formula & symmetry & functional & remark & net moment per formula unit [μB] \\
\hline
cubic Bi$_{3}$Pd & Im$\bar{3}$, cubic & r2SCAN+rVV10 & - & 0.00 \\
monoclinic Co$_{2}$Ni$_{2}$Rh & C2/m, monoclinic & r2SCAN & - & 6.2 \\
Mn2Pd & Fd-3m & r2SCAN & - & 0.00 \\
tetragonal O$_{8}$RaTe$_{3}$ & P4$_{2}$/m, tetragonal & r2SCAN+rVV10 & - & 0.00 \\
Cd(SH)Br & Pmn21 & r2SCAN+rVV10 & - & 0.00 \\
monoclinic Fe$_{2}$Ge$_{4}$SeTe$_{5}$ & C2/m, monoclinic & PBEsol & another spin order may be lower & 6.54 \\
Ta6Ir7Ge2As5 & P1 & r2SCAN & - & 0.00 \\
zinc-blende FeN & F-43m & PBEsol & - & 0.00 \\
tetragonal La$_{7}$Sb$_{5}$Sn$_{2}$ & I4/mmm, tetragonal & r2SCAN+rVV10 & - & 0.00 \\
orthorhombic NbNi$_{6}$W & Pmm2, orthorhombic & r2SCAN & - & 0.00 \\
orthorhombic BCCe$_{2}$N & Cmcm, orthorhombic & r2SCAN+rVV10 & - & 0.35 \\
monoclinic LaLi$_{2}$SbSe$_{4}$ & C2, monoclinic & r2SCAN & - & 0.00 \\
trigonal B$_{8}$Cd$_{4}$PbZr$_{5}$ & P$\bar{3}$m1, trigonal & r2SCAN & - & 0.00 \\
tetragonal Ba$_{12}$O$_{20}$Ra & I4/mmm, tetragonal & r2SCAN & - & 0.00 \\
cubic Al$_{3}$RuTi$_{4}$ & Im$\bar{3}$m, cubic & r2SCAN & another spin order may be lower & 2.64 \\
orthorhombic LiP$_{9}$SiZn$_{5}$ & Pnma, orthorhombic & r2SCAN & - & 0.00 \\